When uzonite (As4S5) (under 1 GPa pressure) is calculated with PET-MAD-S 1.6+D3(BJ) (machine-learned potential), the lowest zone-center optical phonon frequency (negative if imaginary) is 34.14 cm^-1.
We ran Stillinger-Weber (force field) on Zn2STe [No. 156] ((11-20) plane strained biaxially by +2.4%, remaining dimensions unchanged) and found that its lowest zone-center optical phonon frequency (negative if imaginary) is 26.63 cm^-1.
We ran DFT-r2SCAN on Ba2NF [R-3m] (at 2 GPa) and found that its lowest zone-center optical phonon frequency (negative if imaginary) is 66.20 cm^-1.
When Cd6PtAg [No. 38] is calculated with DFT-PBEsol (remark: doubtful: it relaxed to a cell whose proportions differ from the given one's by over 8%), the lowest zone-center optical phonon frequency (negative if imaginary) is 25.03 cm^-1.